First-principles data

When orthorhombic TaNb2Pd in Cmmm, #65 is calculated with r2SCAN meta-GGA, the bulk modulus B0 is 194 GPa.